DFT results

| Crystal | Space group | Theory | Result |
|---|---|---|---|
| Nb4AuSiC2 | No. 187 | r2SCAN | Nb 4d partial density of states at the Fermi level per eV per Nb atom 0.61; Au 5d partial density of states at the Fermi level per eV per Au atom 0.22; Si 3p partial density of states at the Fermi level per eV per Si atom 0.47; C 2p partial density of states at the Fermi level per eV per C atom 0.15 |
| La6Sn2BiSe3 | C2/m | r2SCAN+rVV10 | Se 4p partial density of states at the Fermi level per eV per Se atom 0.041 |
| Sc3C2Sb | No. 194 | r2SCAN | Sc 3d partial density of states at the Fermi level per eV per Sc atom 0.37; C 2p partial density of states at the Fermi level per eV per C atom 0.81; Sb 5s partial density of states at the Fermi level per eV per Sb atom 0.025; Sb 5p partial density of states at the Fermi level per eV per Sb atom 0.35 |
| CrMnPd6 | P4/mmm | r2SCAN | Cr 3d partial density of states at the Fermi level per eV per Cr atom 1.47; Mn 3d partial density of states at the Fermi level per eV per Mn atom 0.14; Pd 4d partial density of states at the Fermi level per eV per Pd atom 0.93 |
| CaY6Se8 | Fm-3m | r2SCAN+rVV10 | Ca 3d partial density of states at the Fermi level per eV per Ca atom 0.094; Y 4d partial density of states at the Fermi level per eV per Y atom 0.49; Se 4p partial density of states at the Fermi level per eV per Se atom 0.051 |
| WMo2PtN | No. 123 | r2SCAN | W 5d partial density of states at the Fermi level per eV per W atom 0.72; Mo 4d partial density of states at the Fermi level per eV per Mo atom 0.97; Pt 5d partial density of states at the Fermi level per eV per Pt atom 0.35; N 2p partial density of states at the Fermi level per eV per N atom 0.12 |
| Ca2CuGe3 | No. 25 | r2SCAN | Ca 3d partial density of states at the Fermi level per eV per Ca atom 0.27; Cu 3d partial density of states at the Fermi level per eV per Cu atom 0.079; Ge 4s partial density of states at the Fermi level per eV per Ge atom 0.028; Ge 4p partial density of states at the Fermi level per eV per Ge atom 0.26 |
| Ba3Sr2Ca4 | C2/m | r2SCAN | Ba 5d partial density of states at the Fermi level per eV per Ba atom 0.89; Sr 4d partial density of states at the Fermi level per eV per Sr atom 0.77; Ca 3d partial density of states at the Fermi level per eV per Ca atom 0.45 |
| La7In | No. 225 | r2SCAN | La 5d partial density of states at the Fermi level per eV per La atom 1.01; La 4f partial density of states at the Fermi level per eV per La atom 0.13; In 5s partial density of states at the Fermi level per eV per In atom 0.058; In 5p partial density of states at the Fermi level per eV per In atom 0.76 |
| HfPdGa2 | No. 62 | r2SCAN | Hf 5d partial density of states at the Fermi level per eV per Hf atom 0.37; Pd 4d partial density of states at the Fermi level per eV per Pd atom 0.056; Ga 4s partial density of states at the Fermi level per eV per Ga atom 0.011; Ga 4p partial density of states at the Fermi level per eV per Ga atom 0.059 |
| YCo3Ga2 | No. 189 | r2SCAN | Y 4d partial density of states at the Fermi level per eV per Y atom 0.37; Co 3d partial density of states at the Fermi level per eV per Co atom 0.72; Ga 4s partial density of states at the Fermi level per eV per Ga atom 0.031; Ga 4p partial density of states at the Fermi level per eV per Ga atom 0.30 |
| Sc3Rh7P4 | No. 12 | r2SCAN | Sc 3d partial density of states at the Fermi level per eV per Sc atom 0.48; Rh 4d partial density of states at the Fermi level per eV per Rh atom 0.59; P 3p partial density of states at the Fermi level per eV per P atom 0.32 |
| Sc4Ni3Ga16 | No. 123 | r2SCAN | Sc 3d partial density of states at the Fermi level per eV per Sc atom 0.43; Ni 3d partial density of states at the Fermi level per eV per Ni atom 0.32; Ga 4s partial density of states at the Fermi level per eV per Ga atom 0.062; Ga 4p partial density of states at the Fermi level per eV per Ga atom 0.13 |
| γ-SrRh2As2 | - | r2SCAN | Sr 4d partial density of states at the Fermi level per eV per Sr atom 0.44; Rh 4d partial density of states at the Fermi level per eV per Rh atom 0.81; As 4s partial density of states at the Fermi level per eV per As atom 0.032; As 4p partial density of states at the Fermi level per eV per As atom 0.40 |
| Y4PdSe3 | No. 65 | r2SCAN | Y 4d partial density of states at the Fermi level per eV per Y atom 0.74; Pd 4d partial density of states at the Fermi level per eV per Pd atom 0.085; Se 4p partial density of states at the Fermi level per eV per Se atom 0.075 |
| YIrIn4Ga | P4/mmm | r2SCAN | Y 4d partial density of states at the Fermi level per eV per Y atom 0.40; Ir 5d partial density of states at the Fermi level per eV per Ir atom 0.34; In 5s partial density of states at the Fermi level per eV per In atom 0.059; In 5p partial density of states at the Fermi level per eV per In atom 0.21; Ga 4s partial density of states at the Fermi level per eV per Ga atom 0.048; Ga 4p partial density of states at the Fermi level per eV per Ga atom 0.26 |
| La21Mn8Si7C12 | No. 225 | r2SCAN | La 5d partial density of states at the Fermi level per eV per La atom 0.48; La 4f partial density of states at the Fermi level per eV per La atom 0.060; Mn 3d partial density of states at the Fermi level per eV per Mn atom 0.74; Si 3p partial density of states at the Fermi level per eV per Si atom 0.13; C 2p partial density of states at the Fermi level per eV per C atom 0.13 |
| Ca4AlP | No. 13 | r2SCAN | Ca 3d partial density of states at the Fermi level per eV per Ca atom 0.19; Al 3p partial density of states at the Fermi level per eV per Al atom 0.84; P 3p partial density of states at the Fermi level per eV per P atom 0.020 |
| ZrTi5Zn6 | No. 71 | r2SCAN | Zr 4d partial density of states at the Fermi level per eV per Zr atom 0.26; Ti 3d partial density of states at the Fermi level per eV per Ti atom 0.49; Zn 3d partial density of states at the Fermi level per eV per Zn atom 0.007 |
| Ni6Pt5Ga | No. 71 | r2SCAN | Ni 3d partial density of states at the Fermi level per eV per Ni atom 1.45; Pt 5d partial density of states at the Fermi level per eV per Pt atom 0.62; Ga 4s partial density of states at the Fermi level per eV per Ga atom 0.054; Ga 4p partial density of states at the Fermi level per eV per Ga atom 0.23 |
| LaAuZn | No. 62 | r2SCAN | La 5d partial density of states at the Fermi level per eV per La atom 0.79; La 4f partial density of states at the Fermi level per eV per La atom 0.11; Au 5d partial density of states at the Fermi level per eV per Au atom 0.048; Zn 3d partial density of states at the Fermi level per eV per Zn atom 0.005 |
| Ba3Y2TcO9 | P-3m1 | r2SCAN | Ba 5d partial density of states at the Fermi level per eV per Ba atom 0.033; Y 4d partial density of states at the Fermi level per eV per Y atom 0.034; Tc 4d partial density of states at the Fermi level per eV per Tc atom 1.14; O 2p partial density of states at the Fermi level per eV per O atom 0.091 |
| HfCu2Au8 | No. 12 | r2SCAN | Hf 5d partial density of states at the Fermi level per eV per Hf atom 0.71; Cu 3d partial density of states at the Fermi level per eV per Cu atom 0.090; Au 5d partial density of states at the Fermi level per eV per Au atom 0.059 |
| delta-Ga | - | r2SCAN | Ga 4s partial density of states at the Fermi level per eV per Ga atom 0.096; Ga 4p partial density of states at the Fermi level per eV per Ga atom 0.24 |
| Ho5Si3B | No. 193 | r2SCAN | Ho 5d partial density of states at the Fermi level per eV per Ho atom 0.80; Si 3p partial density of states at the Fermi level per eV per Si atom 0.40; B 2p partial density of states at the Fermi level per eV per B atom 1.06 |
| Ti2SiAs3 | No. 115 | r2SCAN | Ti 3d partial density of states at the Fermi level per eV per Ti atom 0.51; Si 3p partial density of states at the Fermi level per eV per Si atom 0.10; As 4s partial density of states at the Fermi level per eV per As atom 0.018; As 4p partial density of states at the Fermi level per eV per As atom 0.16 |
| ScPd5Al4 | No. 123 | r2SCAN | Sc 3d partial density of states at the Fermi level per eV per Sc atom 0.82; Pd 4d partial density of states at the Fermi level per eV per Pd atom 0.23; Al 3p partial density of states at the Fermi level per eV per Al atom 0.31 |
| LaPd6In | No. 123 | r2SCAN | La 5d partial density of states at the Fermi level per eV per La atom 0.29; La 4f partial density of states at the Fermi level per eV per La atom 0.022; Pd 4d partial density of states at the Fermi level per eV per Pd atom 0.31; In 5s partial density of states at the Fermi level per eV per In atom 0.11; In 5p partial density of states at the Fermi level per eV per In atom 0.097 |
| LiNbOsAl | F-43m | r2SCAN | Nb 4d partial density of states at the Fermi level per eV per Nb atom 1.08; Os 5d partial density of states at the Fermi level per eV per Os atom 0.72; Al 3p partial density of states at the Fermi level per eV per Al atom 0.67 |
| RhTe5 | No. 65 | r2SCAN+rVV10 | Rh 4d partial density of states at the Fermi level per eV per Rh atom 0.40; Te 5s partial density of states at the Fermi level per eV per Te atom 0.025; Te 5p partial density of states at the Fermi level per eV per Te atom 0.32 |
| Ce2Rh6H | No. 225 | r2SCAN | Ce 5d partial density of states at the Fermi level per eV per Ce atom 0.38; Ce 4f partial density of states at the Fermi level per eV per Ce atom 0.36; Rh 4d partial density of states at the Fermi level per eV per Rh atom 0.78; H 1s partial density of states at the Fermi level per eV per H atom 0.014 |
| Fe2Ga | No. 189 | r2SCAN | Fe 3d partial density of states at the Fermi level per eV per Fe atom 0.36; Ga 4s partial density of states at the Fermi level per eV per Ga atom 0.038; Ga 4p partial density of states at the Fermi level per eV per Ga atom 0.19 |